We ran r²SCAN on ZrScNaO₄ (space group #26) and found that its minimum Zr–O interatomic distance is 2.07 Å, its minimum Sc–O interatomic distance is 2.09 Å and its minimum Na–O interatomic distance is 2.48 Å. When Pb substituting for Li (site 1 of 2) in Li2ZnSnSe4 (space group Pc) (1 in 8) is calculated with r²SCAN, the net spin magnetization integrated over the cell is 1 μB and the largest local spin magnetic moment μ_spin is 0.166 μB.